According to PET-MAD-S 1.6+D3(BJ) (machine-learned potential), LiVOsSn (space group F-43m) has a cell volume V (16 atoms) of 233.9 Å³.
At the r2SCANh level, NaSbTe2 (space group #166) shows a cell volume V (hexagonal axes, Z = 3) of 378.6 Å³.